1. monoclinic Pu2UTl3Te6 (#12): r2SCAN+rVV10 nearest neighbours (U–Te) 3.14 Å, nearest neighbours (Pu–Te) 3.15 Å, nearest neighbours (Tl–Te) 3.44 Å
2. orthorhombic ThCrS3 (#62): r2SCAN nearest neighbours (Cr–S) 2.40 Å, nearest neighbours (Th–S) 2.81 Å
3. AgPuO(PO4) (C2/c): r2SCAN+U nearest neighbours (P–O) 1.54 Å, nearest neighbours (Pu–O) 2.13 Å, nearest neighbours (Ag–O) 2.17 Å
4. hexagonal AlAuY (#187): r2SCAN nearest neighbours (Au–Al) 2.61 Å, nearest neighbours (Y–Al) 3.07 Å, nearest neighbours (Y–Au) 3.14 Å
5. monoclinic LaCsGe2O6 (#15): r2SCAN nearest neighbours (Ge–O) 1.72 Å, nearest neighbours (La–O) 2.35 Å, nearest neighbours (Cs–O) 2.98 Å
6. Rb2SnTe2 (Cmc21): r2SCAN+rVV10 nearest neighbours (Sn–Te) 2.81 Å, nearest neighbours (Rb–Te) 3.60 Å
7. La12MgCo6 (Im-3): r2SCAN nearest neighbours (Co–Co) 2.26 Å, nearest neighbours (La–Co) 2.78 Å, nearest neighbours (La–Mg) 3.77 Å
8. triclinic C12H17NO4 (#2): r2SCAN+rVV10 nearest neighbours (H–O) 0.97 Å, nearest neighbours (H–N) 1.02 Å, nearest neighbours (C–H) 1.09 Å, nearest neighbours (C–N) 1.30 Å, nearest neighbours (C–O) 1.30 Å, nearest neighbours (C–C) 1.38 Å